| compound | symmetry | functional | result |
|---|---|---|---|
| intermetallic Pd2Sn | Cmc21, No. 36 | PBEsol | unit cell volume (Z = 8) 402.8 Å³ |
| monoclinic sodium hydroxide | - | PBEsol | unit cell volume (6 atoms) 62.36 Å³ |
| CuFeBr2I2 | P1, No. 1 | HSE06 | unit cell volume 221.4 Å³; number of atoms in the cell 6 |
| TaVN2 | Pmm2 | PBEsol | unit cell volume 38.26 Å³; number of atoms in the cell 4 |
| rhenium tetraboride | P63/mmc, No. 194 | PBE0 | unit cell volume 79.10 Å³; number of atoms in the cell 10; volume per atom 7.910 Å³ |
| SiSn | Cm, No. 8 | PBEsol | unit cell volume 317.8 Å³; number of formula units Z 6 |
| CsRb3Br4F4 | Amm2 | r2SCAN | unit cell volume 669.4 Å³; number of formula units Z 2 |
| intermetallic BaAgZn2Pb | Imm2, No. 44 | PET-MAD-S 1.6 (machine-learned potential) | unit cell volume 254.4 Å³; number of atoms in the cell 10 |
| calcium indium nitride CaInN | P4/nmm, No. 129 | r2SCAN | unit cell volume (6 atoms) 109.6 Å³ |
| In5GaAs5Sb | P3m1 | PET-MAD-S 1.6 (machine-learned potential) | unit cell volume (12 atoms) 342.3 Å³ |
| intermetallic MnAu7 | I4/mmm, No. 139 | SevenNet-l3i5 (machine-learned potential) | unit cell volume 280.0 Å³; number of atoms in the cell 16; volume per atom 17.50 Å³ |
| Ti3ON3 | Pm-3m | r2SCAN+rVV10 | unit cell volume (Z = 1) 70.35 Å³; volume per atom 10.05 Å³ |
| GaAlSbAs | R3m | PBEsol+D3 | unit cell volume (hexagonal axes) 304.2 Å³; number of atoms in the cell 12 |
| aluminum gallium arsenide Al2GaAs3 | P3m1, No. 156 | LDA | unit cell volume 133.7 Å³; number of formula units Z 1; volume per atom 22.29 Å³ |
| Na2MoO3(SeO3) | P213, No. 198 | r2SCAN+U | unit cell volume (Z = 4) 574.0 Å³ |
| intermetallic Ti3Al7 | C2/m, No. 12 | EAM (force field) | unit cell volume (Z = 2) 332.2 Å³; volume per atom 16.61 Å³ |
| intermetallic Ti2W | I4/mmm, No. 139 | EAM (force field) | unit cell volume 101.8 Å³; number of formula units Z 2 |
| Ti2W3N5 | P-6m2 | PET-MAD-S 1.6 (machine-learned potential) | unit cell volume (10 atoms) 99.27 Å³ |
| C11H11AgN2O3S | P-1, No. 2 | r2SCAN+rVV10 | unit cell volume 563.2 Å³; number of formula units Z 2 |
| RbSbP2S6 | P21, No. 4 | r2SCAN+rVV10 | unit cell volume (Z = 2) 507.0 Å³ |
| AuOBr | C2/c | r2SCAN+D4 | unit cell volume 509.8 Å³; number of formula units Z 8; volume per atom 21.24 Å³ |
| As | Pm-3m | r2SCAN+D3(BJ) | unit cell volume (1 atom) 19.41 Å³ |
| InI2F | I4/m, No. 87 | r2SCAN+rVV10 | unit cell volume 1407 Å³; number of atoms in the cell 32 |
| B5N3PAs | Imm2, No. 44 | GFN1-xTB (tight binding) | unit cell volume 167.7 Å³; number of atoms in the cell 20 |
| hafnium orthosilicate | Cmmm, No. 65 | WC | unit cell volume (Z = 2) 121.0 Å³ |
| cesium thallium manganese iodide Cs3TlMn2I8 | P-3m1, No. 164 | r2SCAN+U+rVV10 | unit cell volume (Z = 1) 673.0 Å³ |
| BaGe2Si2 | P-3m1, No. 164 | LDA | unit cell volume (Z = 1) 115.8 Å³; volume per atom 23.16 Å³ |
| LaPt3Al2 | P6/mmm | OFR2 | unit cell volume (Z = 1) 107.4 Å³ |
| antifluorite magnesium stannide | Fm-3m, No. 225 | PBEsol | unit cell volume (Z = 4) 305.6 Å³ |
| hexagonal MnCoGe | P63/mmc, No. 194 | r2SCAN | unit cell volume (6 atoms) 76.32 Å³ |
| tin zirconium titanium oxide Sn2ZrTiO6 | Pmm2, No. 25 | PBE | unit cell volume 144.6 Å³; number of formula units Z 1 |
| strontium hafnium zirconium phosphide Sr2HfZrP4 | P-1, No. 2 | r2SCAN | unit cell volume (16 atoms) 362.5 Å³ |